{"formula": "hexagonal LaH3", "sg": "P63/mmc", "xc": "HSE", "unit-cell volume (8 atoms) [Å³]": 97.55, "volume per atom [Å³]": 12.19}
{"formula": "tetragonal Fe3Pt4Ag", "sg": "P4/mmm", "xc": "r²SCAN", "conventional cell volume [Å³]": 115.8, "number of formula units Z": 1}
{"formula": "TiO2", "sg": "P3121", "xc": "SevenNet-l3i5 (machine-learned potential)", "cell volume (Z = 3) [Å³]": 181.9, "volume per atom [Å³]": 20.21}
{"formula": "rhombohedral SrLa2HfO6", "sg": "R3", "xc": "r²SCAN", "volume of the unit cell (hexagonal axes) [Å³]": 476.7, "number of formula units Z": 3}
{"formula": "monoclinic ZrTiTa3Si4", "sg": "P21", "xc": "MACE-MPA-0 (machine-learned potential)", "unit cell volume (Z = 2) [Å³]": 294.4}
{"formula": "tetragonal Cs2NaNbSe4", "sg": "I-42m", "xc": "HISS", "unit cell volume (16 atoms) [Å³]": 568.3}
{"formula": "YPtAl", "sg": "P-62m", "xc": "TM", "unit cell volume [Å³]": 173.9, "number of atoms in the cell": 9, "volume per atom [Å³]": 19.33}
{"formula": "orthorhombic Ba2CoSbO6", "sg": "Amm2", "xc": "r²SCAN+U", "unit cell volume (Z = 8) [Å³]": 1084}
{"formula": "monoclinic C6H9NO5S", "sg": "P21", "xc": "r²SCAN+rVV10", "unit cell volume (Z = 2) [Å³]": 396.0, "volume per atom [Å³]": 9.000}
{"formula": "KC2N2I", "sg": "C2/m", "xc": "GGA-PBEsol", "cell volume [Å³]": 299.1, "number of formula units Z": 2, "volume per atom [Å³]": 24.92}
{"formula": "tetragonal HfTe", "sg": "P4/nmm", "xc": "r²SCAN+rVV10", "conventional cell volume [Å³]": 98.96, "number of atoms in the cell": 4, "volume per atom [Å³]": 24.74}
{"formula": "tetragonal Ge4C", "sg": "I-4m2", "xc": "GGA-PBEsol", "unit-cell volume [Å³]": 357.7, "number of atoms in the cell": 20}
{"formula": "triclinic Ca16FeSi7O32", "sg": "P1", "xc": "r²SCAN0", "volume of the conventional unit cell (56 atoms) [Å³]": 683.8}
{"formula": "tetragonal Zr2TiN3", "sg": "I4/mmm", "xc": "r²SCAN", "conventional cell volume (12 atoms) [Å³]": 136.1}
{"formula": "trigonal CsK2Sb2Br9", "sg": "P-3m1", "xc": "r²SCAN+rVV10", "volume of the unit cell [Å³]": 498.3, "number of atoms in the cell": 14}
{"formula": "KWB3O8", "sg": "P1", "xc": "r²SCAN", "conventional cell volume (13 atoms) [Å³]": 178.9}